r²SCAN gives B2 YIr (Pm-3m) a unit cell volume (Z = 1) of 39.91 Å³.

LDA gives Ag$_3$Cu$_{11}$Ni$_2$ (P3m1, no. 156) a unit-cell volume of 191.0 Å³, a number of formula units Z of 1 and a volume per atom of 11.94 Å³.

r²SCAN gives LuTh3Cr8Al6C6 (Cm) a unit cell volume (Z = 2) of 699.4 Å³ and a volume per atom of 14.57 Å³.

r2SCAN+U predicts that Fe$_2$NbO$_6$Sc (P1, no. 1) has a unit cell volume (10 atoms) of 114.0 Å³ and a volume per atom of 11.40 Å³.

PET-MAD-S 1.6 (machine-learned potential) predicts that wurtzite BAs (P63mc) has a cell volume V of 54.88 Å³ and a number of formula units Z of 2.

SCAN+rVV10 gives rhombohedral S$_2$W a cell volume (hexagonal axes) of 161.7 Å³, a number of formula units Z of 3 and a volume per atom of 17.97 Å³.

GGA-PBEsol gives ordered Al$_{0.75}$In$_{0.25}$S (Pm, no. 6) a volume of the conventional unit cell (8 atoms) of 168.1 Å³.

LDA gives S$_2$SeSn$_2$Te (Cm, no. 8) a volume of the conventional unit cell of 589.6 Å³ and a number of formula units Z of 4.